r²SCAN run on ZnSr₂Ge₂Si in P6₃/mmc, #194 finished: product of resistivity and electron mean free path along the least favourable axis = 296 ×10⁻¹⁶ Ω m²
r²SCAN+rVV10 with dielectric-dependent hybrid r²SCAN band edges run on film of tetragonal MgSiAs₂ (001) on cubic CuBr (100), lattice match 2 (remark: not checked against measurements) finished: VBO (MgSiAs₂ − CuBr) = -0.12 eV, CBO (MgSiAs₂ − CuBr) = -0.82 eV
r²SCAN+U run on CrP₂O₇ in C2/c, #15 finished: distance to the convex hull = 41 meV per atom, D_calc = 3.29 g cm⁻³
r²SCAN run on Al₁₂Ga₂Zn₅ in Immm, #71 finished: absorption cross section per unit volume of a small sphere in water from 400 to 700 nm = 4.0 μm²/μm³, absorption cross section per unit volume of a small sphere in water from 700 to 1350 nm = 1.4 μm²/μm³
r²SCAN run on Sr4Ca in R-3m finished: volume per atom = 54.2 A^3/atom
HSE03 run on NiAgCu3 in R3m (remark: doubtful) finished: volume per atom = 13.2 A^3/atom
r²SCAN+rVV10 run on W₂In₂N₃ in P-6m2, #187 finished: modulus of rigidity (G) = 96 GPa, Young's modulus = 244 GPa
r²SCAN-L run on Cd₂InTlF₄Cl₂ in I4mm, #107, P = 2 GPa finished: volume per atom = 20.4 A^3/atom
revPBE0 run on LaBaS₂F in P4/nmm, #129, (100) plane strained biaxially by +1%, remaining dimensions unchanged finished: lowest optical-branch frequency at the BZ center (negative for an imaginary mode) = 19.42 cm⁻¹
r²SCAN run on InPd₁₄Sc in P4/mmm, #123 finished: E_f = -0.35 eV/atom
r²SCAN run on Zn₅Ag₂Ni in I4/mmm, #139 finished: unscreened plasma energy of the conduction electrons = 7.51 eV, lowest principal unscreened plasma frequency = 6.72 eV, energy of the lowest plasmon mode = 11.46 eV, −Re(ε)/Im(ε) at a wavelength of 633 nm = 0.38, solar absorptance α_s (opaque) = 27 %, visible light transmittance of a 10 nm film = 25 %
r²SCAN run on alpha-quartz SiO₂, Zr_Si–V_Si complex (remark: Zr_Si–v_Si(-2) can rearrange into a lower defect; Zr_Si–v_Si(-2) may not be converged; Zr_Si–v_Si can rearrange into a lower defect) finished: (−/2−) defect level above the top of the valence band = 5.00 eV
r²SCAN+rVV10 run on TlHgBr2F in P21/m finished: E_f = -1.08 eV/atom
r²SCAN with HSE06 band edges run on Sn₂MgO₃ in Pnma, #62, F_O defect, Wyckoff 4c, x = 0.04, y = 0.25, z = 0.27, in the chemical potential limit that most favors the defect (remark: further charges may be stable) finished: formation energy E_f of the defect with charge +1 for a Fermi level at the top of the valence band = 0.06 eV, formation energy E_f of the defect with charge -3 for a Fermi level at the top of the valence band = 6.22 eV
r²SCAN run on WMgO₄ in C2/c, #15 (remark: elastically unstable) finished: C44 = 61.5 GPa, C55 = 83.6 GPa, C66 = -14.3 GPa, C15 = 10.4 GPa, C25 = -7.7 GPa, C35 = -8.4 GPa
r²SCAN+rVV10 run on Y₆Se₅ in C2/m, #12 finished: C46 = 15.6 GPa